Q: What does optB88-vdW give for trigonal Ru2SrO6 in P-31m (+2.25% shear, axes [1-100] and [0001]) (remark: doubtful: the differences between the cells may be largely numerical noise or rounding)?
A: The lowest optical-branch frequency at the BZ center (negative for an imaginary mode) is 94.53 cm⁻¹.

Q: What does PET-OMAD-S (machine-learned potential) give for the (101) face of tetragonal Ga4V2Hf in I4/mmm (slab thickness = 12.0 Å)?
A: The surface energy is 1.54 J/m2.

Q: What does r2SCAN give for Cs3Rb3Cl2Br4 in C2?
A: The average volume per atom is 43.2 A^3/atom.

Q: What does HSE06 give for Gd2MgIrO6 in P21/c?
A: The calculated bandgap is 1.36 eV.

Q: What does r2SCAN give for the (001) face of tetragonal Nb9TiBa4O18 in P4/mmm?
A: The surface energy is 1.03 J/m2.

Task: estimate the r2SCAN result for SrCa4CdTe6 in C2/m.
Answer: lowest optical-branch frequency at the BZ center (negative for an imaginary mode) 36.69 cm⁻¹

Task: estimate the r2SCAN + SOC result for monoclinic CdBiS2Br in C2/m.
Answer: spin splitting ΔEVB 0.00 meV, coefficient α of the SOC-induced valence-band spin splitting 0.00 eV Å, magnitude of the conduction-band spin splitting 0.00 meV and CB spin-splitting coefficient α 0.00 eV Å

Task: estimate the r2SCAN+rVV10 result for monoclinic PdSbTe in P21/c.
Answer: DOS at the Fermi level 0.47 per eV per atom

Task: estimate the r2SCAN result for tetragonal Pd3NbMg2 in P4/mmm (remark: doubtful).
Answer: electron-phonon coupling constant λ 0.402

Q: What does r2SCAN+rVV10 with HSE06 band edges give for the point defect Li_Mg in trigonal Ga2Mg2SeS4 in P-3m1 (optimal growth conditions for forming the defect)?
A: The energy of defect formation with the Fermi level at the gap centre is 0.51 eV.

Q: What does r2SCAN give for a strontium monogermanide/3C-SiC(100) Schottky contact?
A: The interfacial energy σ is 1.79 J/m2.

Task: estimate the r2SCAN+rVV10 result for Fe2AlSb in P-3m1.
Answer: average volume per atom 16.9 A^3/atom

Q: What does r2SCAN give for PbRhTeO6 in P-31c?
A: The hole effective mass in the ab plane is 2.5 m_e and the hole effective mass along [001] is 3.0 m_e.

Task: estimate the r2SCAN result for orthorhombic Co6Mn5Si in Immm.
Answer: ρλ figure of merit along the worst transport axis 21.8 ×10⁻¹⁶ Ω m² and current spin polarization 100 %

Task: estimate the r2SCAN result for tetragonal Ni2UP2 in I4/mmm.
Answer: ε″ (interband, 3 eV) 12 and ε″ (interband, 5 eV) 9.5

Q: What does r2SCAN+rVV10 give for CrV2S6 in P2/c?
A: The shear modulus μ is 22.0 GPa, the Young's modulus E is 54.9 GPa, the Poisson ratio (ν) is 0.25, the density ρ is 3.50 g/cm^3, the bulk modulus is 32.1 GPa and the universal anisotropy index A^U is 5.4.

Task: estimate the r2SCAN result for hexagonal PdLa2P2 in P63/mmc.
Answer: NN Pd–P separation 2.47 angstrom and NN La–P separation 3.03 angstrom

Q: What does an independent-particle absorption spectrum (r2SCAN, shifted to HSE06's gap) give for trigonal Ga3Ge2As3H4Cl4 in P3m1?
A: The calculated absorption onset relative to the band gap is 0.00 eV, the birefringence Δn at 589 nm is 0.699 and the index of refraction at 589 nm is 2.60.

Task: estimate the r2SCAN result for Sc2Co5Zn5 in Pmmm.
Answer: magnetic polarization J 0.45 T and spin polarisation P(EF) -18 %

Q: What does r2SCAN+rVV10 give for triclinic C12H8MnN10 in P-1?
A: The shear modulus μ is 4.5 GPa, the Young's modulus E is 12.1 GPa, the Poisson ratio (ν) is 0.35, the density ρ is 1.65 g/cm^3, the bulk modulus is 11.5 GPa and the universal anisotropy index A^U is 5.3.

Task: estimate the r2SCAN result for orthorhombic VScMgS4 in Imma.
Answer: separation of the two highest valence bands in the VBM spin channel 0.01 eV

Q: What does HSE06 give for hexagonal W2Ga3Se7 in P-6?
A: The calculated minimum direct band gap is 1.89 eV and the calculated band gap including spin-orbit coupling is 1.53 eV.

Task: estimate the r2SCAN result for cubic Hf12CaLi3N16 in Im-3m.
Answer: bulk elastic modulus 251 GPa

Q: What does r2SCAN give for tetragonal OsLi6N4 in P42/nmc?
A: The principal component of the electric field gradient at the nitrogen site is 3.11 ×10²¹ V/m², the ηQ(N) is 0.27, the modulus of the nitrogen nuclear quadrupole coupling e²Qq/h is 1.54 MHz and the highest ν_NQR(N) is 1.26 MHz.